Calculated properties

r2SCAN + spin-orbit coupling gives n-type conduction in ZnHgTe2 (space group #122) (remark: The undoped crystal's own electrons and holes change the coefficient by 10 μV/K or more up to 10¹⁸ per cm³ at 900 K, and the second set's often at heavier doping and lower temperature too. Those values hang on the gap, and on giving electrons and holes the same relaxation time. r2SCAN usually makes a gap too narrow. HSE06 gives these bands a gap of 0.79 eV) a highest power factor over relaxation time (300 K) of 0.74 ×10¹⁰ W/(m K² s), a highest power factor over relaxation time (600 K) of 2.1 ×10¹⁰ W/(m K² s) and a highest power factor over relaxation time (900 K) of 5.1 ×10¹⁰ W/(m K² s).

HSE06 + spin-orbit coupling gives n-type conduction in Au2Ba4AsP (space group #10) a highest power factor over relaxation time (300 K) of 7.0 ×10¹⁰ W/(m K² s), a highest power factor over relaxation time (600 K) of 19 ×10¹⁰ W/(m K² s) and a highest power factor over relaxation time (900 K) of 31 ×10¹⁰ W/(m K² s).

r2SCAN + spin-orbit coupling predicts that n-type conduction in Al3AgAs2Te2 (space group #115) (remark: The undoped crystal's own electrons and holes change the coefficient by 10 μV/K or more up to 10¹⁸ per cm³ at 900 K, and the second set's often at heavier doping and lower temperature too. Those values hang on the gap, and on giving electrons and holes the same relaxation time. r2SCAN usually makes a gap too narrow. HSE06 gives these bands a gap of 1.46 eV) has a highest power factor over relaxation time (300 K) of 9.4 ×10¹⁰ W/(m K² s), a highest power factor over relaxation time (600 K) of 34 ×10¹⁰ W/(m K² s) and a highest power factor over relaxation time (900 K) of 66 ×10¹⁰ W/(m K² s).

r2SCAN + spin-orbit coupling predicts that n-type conduction in α-Si3N4 has a highest power factor over relaxation time (300 K) of 7.3 ×10¹⁰ W/(m K² s), a highest power factor over relaxation time (600 K) of 23 ×10¹⁰ W/(m K² s) and a highest power factor over relaxation time (900 K) of 40 ×10¹⁰ W/(m K² s).

HSE06 + spin-orbit coupling gives p-type transport in BiLaF6 (space group #38) a highest power factor over relaxation time (300 K) of 21 ×10¹⁰ W/(m K² s), a highest power factor over relaxation time (600 K) of 35 ×10¹⁰ W/(m K² s) and a highest power factor over relaxation time (900 K) of 41 ×10¹⁰ W/(m K² s).

HSE06 + spin-orbit coupling gives p-type transport in Zr3HfO8 (space group #121) a highest power factor over relaxation time (300 K) of 51 ×10¹⁰ W/(m K² s), a highest power factor over relaxation time (600 K) of 87 ×10¹⁰ W/(m K² s) and a highest power factor over relaxation time (900 K) of 100 ×10¹⁰ W/(m K² s).

r2SCAN + spin-orbit coupling predicts that electrons in Na2CO3 (space group C2/m) has a highest power factor over relaxation time (300 K) of 3.3 ×10¹⁰ W/(m K² s), a highest power factor over relaxation time (600 K) of 9.0 ×10¹⁰ W/(m K² s) and a highest power factor over relaxation time (900 K) of 16 ×10¹⁰ W/(m K² s).

HSE06 + spin-orbit coupling gives p-type transport in AlGaMgTe3Se (space group #1) a highest power factor over relaxation time (with a coefficient of at least 100 microvolt per K, 300 K) of 9.2 ×10¹⁰ W/(m K² s).

HSE06 + spin-orbit coupling gives holes in TlBr (space group Cmcm) a highest power factor over relaxation time (300 K) of 6.1 ×10¹⁰ W/(m K² s), a highest power factor over relaxation time (600 K) of 21 ×10¹⁰ W/(m K² s) and a highest power factor over relaxation time (900 K) of 44 ×10¹⁰ W/(m K² s).

r2SCAN + spin-orbit coupling predicts that n-type conduction in AgThPO (space group #129) (remark: The undoped crystal's own electrons and holes change the coefficient by 10 μV/K or more up to 10¹⁸ per cm³ at 300 K, up to 10¹⁹ at 600 K and up to 10¹⁹ at 900 K, and the second set's often at heavier doping and lower temperature too. Those values hang on the gap, and on giving electrons and holes the same relaxation time. r2SCAN usually makes a gap too narrow. HSE06 gives these bands a gap of 0.30 eV) has a highest power factor over relaxation time (300 K) of 2.4 ×10¹⁰ W/(m K² s), a highest power factor over relaxation time (600 K) of 5.9 ×10¹⁰ W/(m K² s) and a highest power factor over relaxation time (900 K) of 10 ×10¹⁰ W/(m K² s).

r2SCAN + spin-orbit coupling gives n-type conduction in BiCa2 (space group #139) (remark: The undoped crystal's own electrons and holes change the coefficient by 10 μV/K or more up to 10¹⁹ per cm³ at 300 K, up to 10²⁰ at 600 K and up to 10²⁰ at 900 K, and the second set's often at heavier doping and lower temperature too. Those values hang on the gap, and on giving electrons and holes the same relaxation time. r2SCAN usually makes a gap too narrow. HSE06 gives these bands a gap of 0.44 eV) a highest power factor over relaxation time (300 K) of 6.7 ×10¹⁰ W/(m K² s), a highest power factor over relaxation time (600 K) of 12 ×10¹⁰ W/(m K² s) and a highest power factor over relaxation time (900 K) of 18 ×10¹⁰ W/(m K² s).

r2SCAN + spin-orbit coupling predicts that p-type transport in pyrite-type PtN2 has a highest power factor over relaxation time (with a coefficient of at least 100 microvolt per K, 300 K) of 21 ×10¹⁰ W/(m K² s).

r2SCAN + spin-orbit coupling gives n-type conduction in Sr2LiSi3 (space group #70) (remark: The undoped crystal's own electrons and holes change the coefficient by 10 μV/K or more up to 10²⁰ per cm³ at 300 K, up to 10²⁰ at 600 K and up to 10²¹ at 900 K, and the second set's often at heavier doping and lower temperature too. Those values, of which some even have their sign reversed, hang on the gap, and on giving electrons and holes the same relaxation time. r2SCAN usually makes a gap too narrow. HSE06 gives these bands no gap) a highest power factor over relaxation time (with a coefficient of at least 100 microvolt per K, 300 K) of 12 ×10¹⁰ W/(m K² s).

r2SCAN + spin-orbit coupling gives holes in Li6Si2O7 (space group P-421m) (remark: The holes are so heavy that they may hop rather than move in bands, which the calculation assumes) a highest power factor over relaxation time (300 K) of 11 ×10¹⁰ W/(m K² s), a highest power factor over relaxation time (600 K) of 13 ×10¹⁰ W/(m K² s) and a highest power factor over relaxation time (900 K) of 13 ×10¹⁰ W/(m K² s).

HSE06 + spin-orbit coupling predicts that p-type transport in RuPSe (space group #14) has a highest power factor over relaxation time (with a coefficient of at least 100 microvolt per K, 600 K) of 13 ×10¹⁰ W/(m K² s).

HSE06 + spin-orbit coupling gives n-type conduction in SrSi7P10 (space group #1) a highest power factor over relaxation time (with a coefficient of at least 100 microvolt per K, 300 K) of 7.9 ×10¹⁰ W/(m K² s).

HSE06 + spin-orbit coupling predicts that p-type transport in HfMg2O4 (space group #12) has a highest power factor over relaxation time (300 K) of 8.9 ×10¹⁰ W/(m K² s), a highest power factor over relaxation time (600 K) of 34 ×10¹⁰ W/(m K² s) and a highest power factor over relaxation time (900 K) of 55 ×10¹⁰ W/(m K² s).

r2SCAN + spin-orbit coupling predicts that electrons in HfO2 (space group Pbca) has a highest power factor over relaxation time (300 K) of 5.1 ×10¹⁰ W/(m K² s) and a highest power factor over relaxation time (600 K) of 14 ×10¹⁰ W/(m K² s).

r2SCAN + spin-orbit coupling predicts that n-type conduction in CaBa4F10 (space group #87) has a highest power factor over relaxation time (300 K) of 4.1 ×10¹⁰ W/(m K² s), a highest power factor over relaxation time (600 K) of 11 ×10¹⁰ W/(m K² s) and a highest power factor over relaxation time (900 K) of 18 ×10¹⁰ W/(m K² s).

HSE06 + spin-orbit coupling predicts that n-type conduction in GeS (space group #11) has a highest power factor over relaxation time (with a coefficient of at least 100 microvolt per K, 900 K) of 15 ×10¹⁰ W/(m K² s).

r2SCAN + spin-orbit coupling predicts that holes in Ge5Te4S (space group Imm2) (remark: The undoped crystal's own electrons and holes change the coefficient by 10 μV/K or more up to 10¹⁹ per cm³ at 600 K and up to 10¹⁹ at 900 K, and the second set's often at heavier doping and lower temperature too. Those values hang on the gap, and on giving electrons and holes the same relaxation time. r2SCAN usually makes a gap too narrow. HSE06 gives these bands a gap of 0.47 eV) has a highest power factor over relaxation time (300 K) of 15 ×10¹⁰ W/(m K² s), a highest power factor over relaxation time (600 K) of 48 ×10¹⁰ W/(m K² s) and a highest power factor over relaxation time (900 K) of 88 ×10¹⁰ W/(m K² s).

r2SCAN + spin-orbit coupling predicts that n-type conduction in Au2MgO4 (space group #88) has a highest power factor over relaxation time (300 K) of 11 ×10¹⁰ W/(m K² s), a highest power factor over relaxation time (600 K) of 23 ×10¹⁰ W/(m K² s) and a highest power factor over relaxation time (900 K) of 27 ×10¹⁰ W/(m K² s).

r2SCAN + spin-orbit coupling predicts that p-type transport in SmNaS2 (space group #166) has a highest power factor over relaxation time (300 K) of 14 ×10¹⁰ W/(m K² s), a highest power factor over relaxation time (600 K) of 40 ×10¹⁰ W/(m K² s) and a highest power factor over relaxation time (900 K) of 63 ×10¹⁰ W/(m K² s).

r2SCAN + spin-orbit coupling predicts that p-type transport in orthorhombic AgCsCl2 has a highest power factor over relaxation time (300 K) of 20 ×10¹⁰ W/(m K² s), a highest power factor over relaxation time (600 K) of 38 ×10¹⁰ W/(m K² s) and a highest power factor over relaxation time (900 K) of 50 ×10¹⁰ W/(m K² s).